Simulation summary

| crystal | space group | experiment | method | result |
|---|---|---|---|---|
| Rb4SrBr6 | R-3c | - | r2SCAN+rVV10 | density of states effective mass for electrons 0.37 m0; conduction-band effective DOS at 300 K 5.7e+18 per cm³; energy offset of the second conduction band from the first 1.21 eV; mh* 13 m0; hole density-of-states effective mass 18 m0; effective density of states at the valence band edge at 300 K 1.9e+21 per cm³ |
| Ag2CoPdF6 | P-1 | - | r2SCAN+U | density of states effective mass for electrons 6.8 m0; conduction-band effective DOS at 300 K 4.4e+20 per cm³; energy difference from the first conduction band to the next with the same spin 0.00 eV; mh* 6.3 m0; hole density-of-states effective mass 6.2 m0; effective density of states at the valence band edge at 300 K 3.9e+20 per cm³ |
| C14H13N3O4S | P-1 | - | r2SCAN+rVV10 | density of states effective mass for electrons 6.9 m0; conduction-band effective DOS at 300 K 4.6e+20 per cm³; energy offset of the second conduction band from the first 0.11 eV; mh* 4.7 m0; hole density-of-states effective mass 5.6 m0; effective density of states at the valence band edge at 300 K 3.3e+20 per cm³ |
| TlMnRuO6 | P312 | - | DFT-r2SCAN | density of states effective mass for electrons 2.3 m0; conduction-band effective DOS at 300 K 8.8e+19 per cm³; energy difference from the first conduction band to the next with the same spin 0.35 eV; mh* 4.3 m0; hole density-of-states effective mass 8.5 m0; effective density of states at the valence band edge at 300 K 6.3e+20 per cm³ |
| CsCr2Cl6 | P-31m | - | r2SCAN+U+rVV10 | density of states effective mass for electrons 11 m0; conduction-band effective DOS at 300 K 9.6e+20 per cm³; energy difference from the first conduction band to the next with the same spin 0.49 eV; energy separation to the opposite-spin conduction band minimum 2.15 eV; mh* 14 m0; hole density-of-states effective mass 9.4 m0 |
| RbCrUO6(OH)·H2O | P21/c | - | DFT-r2SCAN | density of states effective mass for electrons 10 m0; conduction-band effective DOS at 300 K 8.3e+20 per cm³; energy offset of the second conduction band from the first 0.00 eV; mh* 21 m0; hole density-of-states effective mass 14 m0; effective density of states at the valence band edge at 300 K 1.4e+21 per cm³ |
| Cs2UOI5 | I4mm | - | r2SCAN+U | density of states effective mass for electrons 21 m0; conduction-band effective DOS at 300 K 2.3e+21 per cm³; energy difference from the first conduction band to the next with the same spin 0.00 eV; mh* 1.3 m0; hole density-of-states effective mass 3.6 m0; effective density of states at the valence band edge at 300 K 1.7e+20 per cm³ |
| Sr2Zn2Sb2O | P63/mmc | - | DFT-r2SCAN | density of states effective mass for electrons 0.93 m0; conduction-band effective DOS at 300 K 2.3e+19 per cm³; energy offset of the second conduction band from the first 0.08 eV; mh* 0.32 m0; hole density-of-states effective mass 0.62 m0; effective density of states at the valence band edge at 300 K 1.2e+19 per cm³ |
| Ba2GaGeP | P21/m | - | r2SCAN+rVV10 | density of states effective mass for electrons 1.7 m0; conduction-band effective DOS at 300 K 5.4e+19 per cm³; energy offset of the second conduction band from the first 0.00 eV; mh* 0.23 m0; hole density-of-states effective mass 0.54 m0; effective density of states at the valence band edge at 300 K 9.9e+18 per cm³ |
| zircon-type NbBO4 | - | - | DFT-r2SCAN | density of states effective mass for electrons 8.5 m0; conduction-band effective DOS at 300 K 6.2e+20 per cm³; energy offset of the second conduction band from the first 0.59 eV; mh* 2.0 m0; hole density-of-states effective mass 3.3 m0; effective density of states at the valence band edge at 300 K 1.5e+20 per cm³ |
| K2LiMoCl6 | R-3m | - | r2SCAN+U+rVV10 | density of states effective mass for electrons 2.3 m0; conduction-band effective DOS at 300 K 8.7e+19 per cm³; energy difference from the first conduction band to the next with the same spin 0.12 eV; mh* 3.9 m0; hole density-of-states effective mass 4.1 m0; effective density of states at the valence band edge at 300 K 2.1e+20 per cm³ |
| C22H32Na2O16 | P-1 | - | r2SCAN+rVV10 | density of states effective mass for electrons 8.0 m0; conduction-band effective DOS at 300 K 5.7e+20 per cm³; energy offset of the second conduction band from the first 0.09 eV; hole density-of-states effective mass 16 m0; effective density of states at the valence band edge at 300 K 1.5e+21 per cm³; valence-band separation Ev1 − Ev2 0.17 eV |
| Ba2YTaO6 | I4/m | - | DFT-r2SCAN | density of states effective mass for electrons 2.3 m0; conduction-band effective DOS at 300 K 8.7e+19 per cm³; energy offset of the second conduction band from the first 0.00 eV; mh* 2.6 m0; hole density-of-states effective mass 11 m0; effective density of states at the valence band edge at 300 K 9e+20 per cm³ |
| K2NaInBr4 | P2/m | - | r2SCAN+rVV10 | density of states effective mass for electrons 0.70 m0; conduction-band effective DOS at 300 K 1.5e+19 per cm³; energy offset of the second conduction band from the first 0.96 eV; mh* 2.4 m0; hole density-of-states effective mass 3.3 m0; effective density of states at the valence band edge at 300 K 1.5e+20 per cm³ |
| RhPTe | Pca21 | - | DFT-r2SCAN | density of states effective mass for electrons 1.6 m0; conduction-band effective DOS at 300 K 5e+19 per cm³; energy offset of the second conduction band from the first 0.12 eV; mh* 0.36 m0; hole density-of-states effective mass 0.96 m0; effective density of states at the valence band edge at 300 K 2.4e+19 per cm³ |
| LiNd2FeO6 | R-3 | - | r2SCAN+U | density of states effective mass for electrons 3.3 m0; conduction-band effective DOS at 300 K 1.5e+20 per cm³; energy difference from the first conduction band to the next with the same spin 0.16 eV; mh* 1.8 m0; hole density-of-states effective mass 2.4 m0; effective density of states at the valence band edge at 300 K 9.5e+19 per cm³ |
| hexagonal SrCoO3 | - | - | r2SCAN+U | density of states effective mass for electrons 8.5 m0; conduction-band effective DOS at 300 K 6.2e+20 per cm³; energy difference from the first conduction band to the next with the same spin 0.00 eV; energy separation to the opposite-spin conduction band minimum 0.31 eV; mh* 3.1 m0; hole density-of-states effective mass 2.5 m0 |
| Tl4Sn5S12 | P-1 | - | r2SCAN+rVV10 | density of states effective mass for electrons 1.2 m0; conduction-band effective DOS at 300 K 3.3e+19 per cm³; energy offset of the second conduction band from the first 0.05 eV; mh* 2.4 m0; hole density-of-states effective mass 2.2 m0; effective density of states at the valence band edge at 300 K 8.1e+19 per cm³ |
| PtInF7 | P21/c | - | DFT-r2SCAN | density of states effective mass for electrons 1.8 m0; conduction-band effective DOS at 300 K 6e+19 per cm³; energy offset of the second conduction band from the first 0.00 eV; mh* 15 m0; hole density-of-states effective mass 17 m0; effective density of states at the valence band edge at 300 K 1.7e+21 per cm³ |
| LiB13C2 | Imma | - | DFT-r2SCAN | density of states effective mass for electrons 1.9 m0; conduction-band effective DOS at 300 K 6.6e+19 per cm³; energy offset of the second conduction band from the first 0.10 eV; mh* 1.1 m0; hole density-of-states effective mass 1.6 m0; effective density of states at the valence band edge at 300 K 4.9e+19 per cm³ |
| C15H12Cl2N2 | P-1 | - | r2SCAN+rVV10 | density of states effective mass for electrons 3.6 m0; conduction-band effective DOS at 300 K 1.7e+20 per cm³; energy offset of the second conduction band from the first 0.21 eV; mh* 7.0 m0; hole density-of-states effective mass 6.3 m0; effective density of states at the valence band edge at 300 K 3.9e+20 per cm³ |
| Rb(NH3)2Cl | Ibam | - | r2SCAN+rVV10 | density of states effective mass for electrons 0.43 m0; conduction-band effective DOS at 300 K 7e+18 per cm³; energy offset of the second conduction band from the first 1.00 eV; mh* 3.4 m0; hole density-of-states effective mass 3.4 m0; effective density of states at the valence band edge at 300 K 1.6e+20 per cm³ |
| cuprite (Cu2O) | - | hole mass = 0.58 m_e (cyclotron resonance) | DFT-r2SCAN | density of states effective mass for electrons 0.94 m0; conduction-band effective DOS at 300 K 2.3e+19 per cm³; energy offset of the second conduction band from the first 0.65 eV; mh* 1.6 m0; hole density-of-states effective mass 3.7 m0; effective density of states at the valence band edge at 300 K 1.8e+20 per cm³ |
| Na3Ce2NpN6 | C2/m | - | DFT-r2SCAN | density of states effective mass for electrons 20 m0; conduction-band effective DOS at 300 K 2.3e+21 per cm³; energy offset of the second conduction band from the first 0.33 eV; mh* 2.0 m0; hole density-of-states effective mass 5.5 m0; effective density of states at the valence band edge at 300 K 3.3e+20 per cm³ |
| C7H6O2S5 | P21 | - | r2SCAN+rVV10 | density of states effective mass for electrons 11 m0; conduction-band effective DOS at 300 K 9.4e+20 per cm³; energy offset of the second conduction band from the first 0.00 eV; mh* 8.5 m0; hole density-of-states effective mass 11 m0; effective density of states at the valence band edge at 300 K 9.7e+20 per cm³ |
| In2TiO5 | Cmcm | - | DFT-r2SCAN | density of states effective mass for electrons 1.4 m0; conduction-band effective DOS at 300 K 4.1e+19 per cm³; energy offset of the second conduction band from the first 0.00 eV; mh* 1.8 m0; hole density-of-states effective mass 4.4 m0; effective density of states at the valence band edge at 300 K 2.3e+20 per cm³ |
| Fr3(HSeO4)(SeO4) | Cm | - | DFT-r2SCAN | density of states effective mass for electrons 0.48 m0; conduction-band effective DOS at 300 K 8.4e+18 per cm³; energy offset of the second conduction band from the first 1.22 eV; mh* 47 m0; hole density-of-states effective mass 23 m0; effective density of states at the valence band edge at 300 K 2.7e+21 per cm³ |
| AgCuCl6 | P-1 | - | r2SCAN+rVV10 | density of states effective mass for electrons 9.1 m0; conduction-band effective DOS at 300 K 6.9e+20 per cm³; energy difference from the first conduction band to the next with the same spin 0.40 eV; mh* 3.1 m0; hole density-of-states effective mass 7.9 m0; effective density of states at the valence band edge at 300 K 5.6e+20 per cm³ |
| CsHgIrF6 | P312 | - | DFT-r2SCAN | density of states effective mass for electrons 1.2 m0; conduction-band effective DOS at 300 K 3.5e+19 per cm³; energy offset of the second conduction band from the first 2.15 eV; hole density-of-states effective mass 42 m0; effective density of states at the valence band edge at 300 K 6.9e+21 per cm³; valence-band separation Ev1 − Ev2 0.00 eV |
| Ag2MnF5 | C2/c | - | r2SCAN+U | density of states effective mass for electrons 14 m0; conduction-band effective DOS at 300 K 1.3e+21 per cm³; energy difference from the first conduction band to the next with the same spin 0.85 eV; mh* 9.7 m0; hole density-of-states effective mass 11 m0; effective density of states at the valence band edge at 300 K 8.9e+20 per cm³ |
| Li3Pb2USe6 | C2/m | - | r2SCAN+rVV10 | density of states effective mass for electrons 14 m0; conduction-band effective DOS at 300 K 1.3e+21 per cm³; energy difference from the first conduction band to the next with the same spin 0.00 eV; mh* 0.54 m0; hole density-of-states effective mass 0.70 m0; effective density of states at the valence band edge at 300 K 1.5e+19 per cm³ |
| RbGa(SeO4)2 | P-3 | - | DFT-r2SCAN | density of states effective mass for electrons 0.60 m0; conduction-band effective DOS at 300 K 1.2e+19 per cm³; energy offset of the second conduction band from the first 1.25 eV; mh* 3.8 m0; hole density-of-states effective mass 5.9 m0; effective density of states at the valence band edge at 300 K 3.6e+20 per cm³ |